First-principles data

r2SCAN+rVV10 with HSE06 band edges gives a film of Pm-3n Mo<sub>3</sub>Ga(111) on P-3m1 La<sub>2</sub>O<sub>3</sub>(0001) (remark: this method failed a lab check: a barrier's change between two metals on one substrate) an electron Schottky barrier of 1.43 eV and a hole Schottky barrier of 3.85 eV. r2SCAN+rVV10 with HSE06 band edges gives P4/mmm CoPt(100) on Pnma GdGaO3(100) (remark: this method failed a lab check: a barrier's change between two metals on one substrate; 4f levels left out) an electron Schottky barrier of 2.38 eV and a hole Schottky barrier of 3.44 eV. r2SCAN+rVV10 with HSE06 band edges predicts that a film of P6<sub>3</sub>/mmc AuSn(10-11) on P-3m1 Mg<sub>3</sub>Sb<sub>2</sub>(10-11) (remark: this method failed a lab check: a barrier's change between two metals on one substrate) has an electron Schottky barrier of 0.323 eV and a hole Schottky barrier of 0.195 eV. r2SCAN+rVV10 with HSE06 band edges predicts that a film of Pm-3m HoRh(100) on F-43m AlSb(110) (remark: this method failed a lab check: a barrier's change between two metals on one substrate; 4f levels left out) has an electron Schottky barrier of 1.07 eV and a hole Schottky barrier of 0.48 eV.